Calculated properties

Within r2SCAN+rVV10, Re₃Co (P6₃/mmc, hexagonal) is found to have a unit cell volume of 107.3 Å³ and a number of atoms in the cell of 8.

HfMoN₂ (P6̄m2, hexagonal) was studied in r2SCAN, where its unit cell volume equals 43.11 Å³ and its number of formula units Z equals 1.

Within Stillinger-Weber (force field), HgS (P63mc) is found to have a unit cell volume (Z = 4) of 201.0 Å³ and a volume per atom of 25.13 Å³.

TaIrNiAl (P4mm, tetragonal) was studied in r2SCAN, where its unit cell volume (Z = 1) equals 55.23 Å³.

omega-Ta (P6/mmm, hexagonal) was studied in EAM (force field), where its unit cell volume equals 52.28 Å³ and its number of atoms in the cell equals 3.

LiLuRhPt (F4̄3m, cubic) was studied in r2SCAN, where its unit cell volume equals 259.2 Å³ and its number of formula units Z equals 4.

ordered Cd₀.₂₅Hg₀.₂₅Zn₀.₅Se (P3m1, trigonal) was studied in PBEsol, where its unit cell volume equals 202.6 Å³, its number of atoms in the cell equals 8 and its volume per atom equals 25.32 Å³.

Within r2SCAN, PrMgGa (P-62m) is found to have a unit cell volume of 221.8 Å³, a number of atoms in the cell of 9 and a volume per atom of 24.65 Å³.

Within r2SCAN, RaSb₂O₆ (C2/m, monoclinic) is found to have a unit cell volume of 295.7 Å³, a number of atoms in the cell of 18 and a volume per atom of 16.43 Å³.

Within r2SCAN, Ti₃Co₄Si₃ (P3m1, trigonal) is found to have a unit cell volume of 129.1 Å³ and a number of formula units Z of 1.

C₂H₂N₁₀Rb₂ (P2₁/c, monoclinic) was studied in r2SCAN+rVV10, where its unit cell volume (64 atoms) equals 807.7 Å³.

Cu3AmS3 (P-31m) was studied in r2SCAN, where its unit cell volume (14 atoms) equals 252.6 Å³.

Co₄RhNiAl₆ (Imm2, orthorhombic) was studied in PET-OMat-S (machine-learned potential), where its unit cell volume (24 atoms) equals 289.1 Å³.

Cd₃N₂ (R3̄c, rhombohedral) was studied in SevenNet-0 (machine-learned potential), where its unit cell volume (hexagonal axes, 30 atoms) equals 487.6 Å³ and its volume per atom equals 16.25 Å³.

MnSn₂ (I4/mcm, tetragonal) was studied in LAK, where its unit cell volume equals 292.7 Å³ and its number of atoms in the cell equals 12.

Ti₃Ge₄Si₂ (C222, orthorhombic) was studied in PBEsol, where its unit cell volume equals 268.5 Å³, its number of atoms in the cell equals 18 and its volume per atom equals 14.91 Å³.